Calculated properties

[r²SCAN] Ba3NiON2 (P4/mmm): F_vib(50 K) = 38 meV per atom, F_vib(100 K) = 33 meV per atom, F_vib(200 K) = 13 meV per atom, F_vib(298 K) = -18 meV per atom, F_vib(600 K) = -152 meV per atom, F_vib(1000 K) = -388 meV per atom
[r2SCAN+rVV10] BaSr4S5 (Immm): F_vib(50 K) = 28 meV per atom, F_vib(100 K) = 25 meV per atom, F_vib(200 K) = 5 meV per atom, F_vib(298 K) = -26 meV per atom, F_vib(600 K) = -164 meV per atom, F_vib(1000 K) = -407 meV per atom
[r²SCAN] barium bismuth oxide (Ba5Bi2O10) (Cc): F_vib(50 K) = 44 meV per atom, F_vib(100 K) = 40 meV per atom, F_vib(200 K) = 23 meV per atom, F_vib(298 K) = -4 meV per atom, F_vib(600 K) = -125 meV per atom, F_vib(1000 K) = -344 meV per atom
[r2SCAN+U] CrBO3 (R-3c): F_vib(50 K) = 107 meV per atom, F_vib(100 K) = 107 meV per atom, F_vib(200 K) = 104 meV per atom, F_vib(298 K) = 95 meV per atom, F_vib(600 K) = 40 meV per atom, F_vib(1000 K) = -82 meV per atom
[r²SCAN] gamma-TeO2 (P212121): F_vib(50 K) = 61 meV per atom, F_vib(100 K) = 59 meV per atom, F_vib(200 K) = 46 meV per atom, F_vib(298 K) = 26 meV per atom, F_vib(600 K) = -74 meV per atom, F_vib(1000 K) = -261 meV per atom
[r²SCAN] Sr2AgF6 (Cmce): F_vib(50 K) = 40 meV per atom, F_vib(100 K) = 37 meV per atom, F_vib(200 K) = 22 meV per atom, F_vib(298 K) = -3 meV per atom, F_vib(600 K) = -121 meV per atom, F_vib(1000 K) = -336 meV per atom
[r²SCAN] KBO2 (R-3c): F_vib(50 K) = 94 meV per atom, F_vib(100 K) = 92 meV per atom, F_vib(200 K) = 81 meV per atom, F_vib(298 K) = 63 meV per atom, F_vib(600 K) = -23 meV per atom, F_vib(1000 K) = -187 meV per atom
[r²SCAN] CuCo3Sn2S8 (Imm2): F_vib(50 K) = 43 meV per atom, F_vib(100 K) = 41 meV per atom, F_vib(200 K) = 28 meV per atom, F_vib(298 K) = 5 meV per atom, F_vib(600 K) = -105 meV per atom, F_vib(1000 K) = -310 meV per atom
[r2SCAN+rVV10] K2TeCl6 (P21/c): F_vib(50 K) = 23 meV per atom, F_vib(100 K) = 17 meV per atom, F_vib(298 K) = -47 meV per atom, F_vib(600 K) = -206 meV per atom, F_vib(1000 K) = -476 meV per atom
[r2SCAN+rVV10] indium selenide (In2Se3) (Imm2): F_vib(50 K) = 23 meV per atom, F_vib(100 K) = 17 meV per atom, F_vib(200 K) = -10 meV per atom, F_vib(298 K) = -48 meV per atom, F_vib(600 K) = -207 meV per atom, F_vib(1000 K) = -478 meV per atom
[r²SCAN] Ca3SF3 (R-3): F_vib(50 K) = 41 meV per atom, F_vib(100 K) = 39 meV per atom, F_vib(200 K) = 27 meV per atom, F_vib(298 K) = 5 meV per atom, F_vib(600 K) = -105 meV per atom, F_vib(1000 K) = -309 meV per atom
[r2SCAN+U] InMoO4 (P21/c): F_vib(50 K) = 67 meV per atom, F_vib(100 K) = 66 meV per atom, F_vib(200 K) = 57 meV per atom, F_vib(298 K) = 41 meV per atom, F_vib(600 K) = -43 meV per atom, F_vib(1000 K) = -211 meV per atom
[r²SCAN] antiperovskite Co3InN: F_vib(50 K) = 48 meV per atom, F_vib(100 K) = 46 meV per atom, F_vib(200 K) = 33 meV per atom, F_vib(298 K) = 11 meV per atom, F_vib(600 K) = -96 meV per atom, F_vib(1000 K) = -296 meV per atom
[r²SCAN] silver gold fluoride (AgAuF6) (R-3): F_vib(50 K) = 43 meV per atom, F_vib(100 K) = 39 meV per atom, F_vib(200 K) = 20 meV per atom, F_vib(298 K) = -8 meV per atom, F_vib(600 K) = -133 meV per atom, F_vib(1000 K) = -357 meV per atom
[r²SCAN] platinum gallium chromium oxide (Pt2GaCrO8) (Cmmm): F_vib(50 K) = 77 meV per atom, F_vib(100 K) = 76 meV per atom, F_vib(200 K) = 69 meV per atom, F_vib(298 K) = 56 meV per atom, F_vib(600 K) = -18 meV per atom, F_vib(1000 K) = -170 meV per atom
[r²SCAN] samarium magnesium hydride (SmMg2H7) (P4_12_12): F_vib(50 K) = 140 meV per atom, F_vib(100 K) = 139 meV per atom, F_vib(200 K) = 133 meV per atom, F_vib(298 K) = 124 meV per atom, F_vib(600 K) = 74 meV per atom, F_vib(1000 K) = -37 meV per atom
[r²SCAN] ZnMnCr4S8 (F-43m): F_vib(50 K) = 46 meV per atom, F_vib(100 K) = 44 meV per atom, F_vib(200 K) = 33 meV per atom, F_vib(298 K) = 12 meV per atom, F_vib(600 K) = -92 meV per atom, F_vib(1000 K) = -288 meV per atom
[r²SCAN] barium iridium oxide (BaIr2O6) (R3): F_vib(50 K) = 65 meV per atom, F_vib(100 K) = 63 meV per atom, F_vib(200 K) = 53 meV per atom, F_vib(298 K) = 35 meV per atom, F_vib(600 K) = -56 meV per atom, F_vib(1000 K) = -232 meV per atom
[r²SCAN] silver gallium sulfide (AgGa5S8) (P-42m): F_vib(50 K) = 40 meV per atom, F_vib(100 K) = 37 meV per atom, F_vib(200 K) = 21 meV per atom, F_vib(298 K) = -5 meV per atom, F_vib(600 K) = -126 meV per atom, F_vib(1000 K) = -344 meV per atom
[r²SCAN] CrB-type TaB: F_vib(50 K) = 70 meV per atom, F_vib(100 K) = 69 meV per atom, F_vib(200 K) = 60 meV per atom, F_vib(298 K) = 45 meV per atom, F_vib(600 K) = -38 meV per atom, F_vib(1000 K) = -202 meV per atom
[r²SCAN] Mn3Co8Si5 (Pm-3m): F_vib(50 K) = 49 meV per atom, F_vib(100 K) = 48 meV per atom, F_vib(200 K) = 39 meV per atom, F_vib(298 K) = 21 meV per atom, F_vib(600 K) = -75 meV per atom, F_vib(1000 K) = -261 meV per atom
[r²SCAN] SrS (Pm-3m): F_vib(50 K) = 25 meV per atom, F_vib(100 K) = 20 meV per atom, F_vib(200 K) = -4 meV per atom, F_vib(298 K) = -39 meV per atom, F_vib(600 K) = -189 meV per atom, F_vib(1000 K) = -449 meV per atom
[r²SCAN] TaVO5 (P4/n): F_vib(50 K) = 73 meV per atom, F_vib(100 K) = 72 meV per atom, F_vib(200 K) = 62 meV per atom, F_vib(298 K) = 46 meV per atom, F_vib(600 K) = -40 meV per atom, F_vib(1000 K) = -207 meV per atom
[r2SCAN+U] ZnCoTeO6 (P-31c): F_vib(50 K) = 75 meV per atom, F_vib(100 K) = 73 meV per atom, F_vib(200 K) = 66 meV per atom, F_vib(298 K) = 52 meV per atom, F_vib(600 K) = -25 meV per atom, F_vib(1000 K) = -181 meV per atom